Simulation summary

When TiVSi (P4/nmm) is calculated with SevenNet-0 (machine-learned potential), the conventional cell volume is 87.17 Å³, the number of formula units Z is 2 and the volume per atom is 14.53 Å³.
When Zr6InAl (P4/mmm) is calculated with r²SCAN, the conventional cell volume is 173.0 Å³, the number of formula units Z is 1 and the volume per atom is 21.62 Å³.
When B2O3 (P32) is calculated with r2SCANh, the conventional cell volume is 437.4 Å³ and the number of atoms in the cell is 60.
When Cs₃VO₂S₂ (Imm2) is calculated with r²SCAN (remark: doubtful: it relaxed to a cell whose proportions differ from the given one's by over 8%), the conventional cell volume (Z = 2) is 511.1 Å³.
When Fe₅CoB₂ (C2/m) is calculated with r²SCAN, the conventional cell volume (Z = 8) is 638.1 Å³ and the volume per atom is 9.970 Å³.
When TlBi₃O₄Cl₂ (P4/mmm) is calculated with HSEsol, the conventional cell volume (Z = 1) is 189.6 Å³.
We ran PET-OMAD-S (machine-learned potential) on CdZnS₂ (R3m) and found that its conventional cell volume (hexagonal axes, 12 atoms) is 262.7 Å³ and its volume per atom is 21.89 Å³.
We ran PBEsol on BaScAuS3 (P21/m) and found that its conventional cell volume (12 atoms) is 266.6 Å³.